Crystal & Space group & Method & Volume of the conventional unit cell (12 atoms) [Å³] & Volume per atom [Å³] \\
\hline
InAl$_{2}$NP$_{2}$ & Imm2 & PBEsol & 218.1 & 18.17 \\